DFT results

## Zn2Au4Sr2Ba3 (#164)
r2SCAN+rVV10 results
L* value: 85
colour parameter a*: 2
CIE b*: 11
metric chroma C*ab: 11

## Sn2Nb3TiB2 (#156)
DFT-r2SCAN results
L* value: 74
colour parameter a*: -1
CIE b*: -2
metric chroma C*ab: 3

## BiPd4Ba2Sb3 (#115)
r2SCAN+rVV10 results
L* value: 71
colour parameter a*: 14
CIE b*: 21
metric chroma C*ab: 25

## Pd10Mg5Si16 (#216)
DFT-r2SCAN results
L* value: 77
colour parameter a*: -2
CIE b*: 1
metric chroma C*ab: 2

## InRu4Zr3 (#166)
DFT-r2SCAN results
L* value: 77
colour parameter a*: -1
CIE b*: -2
metric chroma C*ab: 2

## Y2Pd4InSn (P-3m1)
DFT-r2SCAN results
L* value: 69
colour parameter a*: 18
CIE b*: 6
metric chroma C*ab: 19

## Cr4CaC4 (#87)
DFT-r2SCAN results
L* value: 74
colour parameter a*: 1
CIE b*: 6
metric chroma C*ab: 7

## Ga2In2La (#139)
DFT-r2SCAN results
L* value: 81
colour parameter a*: 0.00
CIE b*: -4
metric chroma C*ab: 4

## Au2SrSb2 (#11)
r2SCAN+rVV10 results
L* value: 74
colour parameter a*: 0.00
CIE b*: 0.00
metric chroma C*ab: 0.00

## SnPtPdBa (#160)
DFT-r2SCAN results
L* value: 75
colour parameter a*: -1
CIE b*: 9
metric chroma C*ab: 9

## Ga5AgY (#123)
DFT-r2SCAN results
L* value: 87
colour parameter a*: -1
CIE b*: 1
metric chroma C*ab: 1

## V6InSi (Pm-3)
DFT-r2SCAN results
L* value: 81
colour parameter a*: 0.00
CIE b*: 1
metric chroma C*ab: 1

## Zn4MgSc2Y (#166)
DFT-r2SCAN results
L* value: 77
colour parameter a*: 0.00
CIE b*: 1
metric chroma C*ab: 1

## Y4GeSe3 (#65)
DFT-r2SCAN results
L* value: 59
colour parameter a*: -3
CIE b*: 1
metric chroma C*ab: 3

## ScMg2Ir2 (Cmmm)
DFT-r2SCAN results
L* value: 81
colour parameter a*: 1
CIE b*: 12
metric chroma C*ab: 12

## PdBa2 (#141)
DFT-r2SCAN results
L* value: 72
colour parameter a*: -5
CIE b*: 19
metric chroma C*ab: 20